Computed values

We ran r2SCAN+U+rVV10 on Cl12Cu5Fe [P-1] and found that its E_hull is 10 meV atom⁻¹ and its calculated density is 3.50 g/cm³.

We ran r2SCAN on As2BaBe2O8 [P-3m1] and found that its E_hull is 0.0 meV atom⁻¹, its cohesive energy Ec is 5.20 eV atom⁻¹ and its calculated density is 3.95 g/cm³.

We ran r2SCAN on FeS17Th8 [C2/m] and found that its E_hull is 7 meV atom⁻¹, its cohesive energy Ec is 6.11 eV atom⁻¹, its calculated density is 6.53 g/cm³ and its formation energy with SOC is -2.169 eV atom⁻¹.

When α-iron(II) sulphate [Cmcm] is calculated with r2SCAN+U, the E_hull is 45 meV atom⁻¹ and the calculated density is 3.53 g/cm³. In the lab, it shows a density of 3.65 g/cm³ (α, CrVO4 type, powder, X-ray density).

When CuRbS4Sm2 [Cmcm] is calculated with r2SCAN (remark: 4f levels left out), the E_hull is 0.0 meV atom⁻¹ and the calculated density is 4.89 g/cm³.

We ran r2SCAN+U+rVV10 on Cl5CoFr3 [I4/mcm] and found that its E_hull is 0.0 meV atom⁻¹, its calculated density is 4.79 g/cm³ and its formation energy with SOC is -1.877 eV atom⁻¹.

We ran r2SCAN on Ba3In2O9Te [P-3m1] and found that its E_hull is 9 meV atom⁻¹, its cohesive energy Ec is 4.86 eV atom⁻¹, its calculated density is 6.96 g/cm³ and its formation energy with SOC is -2.270 eV atom⁻¹.

When Ca2CuF6 [P42/mnm] is calculated with r2SCAN, the E_hull is 104 meV atom⁻¹, the cohesive energy Ec is 4.83 eV atom⁻¹ and the calculated density is 3.36 g/cm³.